Simulation summary

Compound & Space group & Functional & Result \\
\hline
SnGe$_2$SiO$_8$ & C2/m, #12 & HSE06 & unit cell volume 227.8 Å³; number of formula units Z 2 \\
farringtonite Mg$_3$(PO$_4$)$_2$ & - & MACE-MPA-0 (a learned potential that was trained on PBE), at its own relaxed structure and not DFT's & unit cell volume (26 atoms) 329.9 Å³; volume per atom 12.69 Å³ \\
Sr2GaTaO6 & C2/m & OFR2 & unit cell volume 244.6 Å³; number of atoms in the cell 20; volume per atom 12.23 Å³ \\
ZnSe & Fm-3m & PBE & unit cell volume (Z = 4) 155.1 Å³ \\
InLaGe$_2$O$_7$ & C2/m, #12 & PBEsol & unit cell volume 610.1 Å³; number of atoms in the cell 44; volume per atom 13.87 Å³ \\
Cs2AgNbTe4 & C2 & r²SCAN+rVV10 & unit cell volume 625.6 Å³; number of atoms in the cell 16; volume per atom 39.10 Å³ \\
B$_2$PN & Cm, #8 & SevenNet-0+D3(BJ) (machine-learned potential) & unit cell volume (Z = 6) 195.8 Å³; volume per atom 8.157 Å³ \\
beta-pyrochlore RbOs$_2$O$_6$ & - & r²SCAN+D4 & unit cell volume 1029 Å³; number of atoms in the cell 72 \\
fcc Sr & - & SCAN & unit cell volume (4 atoms) 224.8 Å³ \\
TaPt$_2$Ni & I$\bar{4}$m2, #119 & rev-vdW-DF2 & unit cell volume 117.1 Å³; number of atoms in the cell 8 \\
Sn$_2$Si$_2$Ge & R3m, #160 & PET-OMat-S (machine-learned potential) & unit cell volume (hexagonal axes) 811.8 Å³; number of formula units Z 6; volume per atom 27.06 Å³ \\
RhCu & P4mm & BLYP & unit cell volume 83.76 Å³; number of formula units Z 3 \\
YAu2Mg2 & I4/mmm & PET-MAD-S 1.6 (machine-learned potential) & unit cell volume (10 atoms) 214.6 Å³ \\
Sc$_3$Ru$_2$Tl & P4/mmm, #123 & SG4 & unit cell volume 108.5 Å³; number of formula units Z 1; volume per atom 18.08 Å³ \\
ZrSi & Fm$\bar{3}$m, #225 & PBEsol & unit cell volume 152.6 Å³; number of formula units Z 4 \\
CoSc7Br12 & R-3 & r²SCAN+rVV10 & unit cell volume (hexagonal axes, Z = 3) 1568 Å³ \\
Rh$_3$Ni$_4$ & C2/m, #12 & r²SCAN & unit cell volume 167.4 Å³; number of formula units Z 2 \\
C2H8N2 & P21/c & r²SCAN+rVV10 & unit cell volume 164.6 Å³; number of formula units Z 2 \\
Cu$_2$VTeS$_3$ & Cm, #8 & SCAN+rVV10 & unit cell volume 302.2 Å³; number of atoms in the cell 14 \\
Sc$_5$In$_3$C$_4$S$_4$ & Cm, #8 & r²SCAN & unit cell volume 509.2 Å³; number of atoms in the cell 32 \\
TaW & Amm2, #38 & PBE & unit cell volume 204.8 Å³; number of atoms in the cell 12 \\
Zr6B4AsN3 & P-6m2 & r²SCAN & unit cell volume (14 atoms) 173.3 Å³ \\
SrCd$_2$Ag & P4/mmm, #123 & PET-OMat-S (machine-learned potential) & unit cell volume 104.6 Å³; number of atoms in the cell 4 \\
GaClBr$_2$ & P1, #1 & HSE06+D3(BJ) & unit cell volume (Z = 2) 204.5 Å³ \\